Task: estimate the rev-vdW-DF2 result for Ga6SeTe8 (P3m1).
Answer: conventional cell volume (Z = 1) 392.0 Å³ and volume per atom 26.14 Å³